formula; symmetry; functional; magnetic moment [Bohr magnetons per atom]
orthorhombic Fe2CoPd3Ni2; Amm2; LAK; 1.36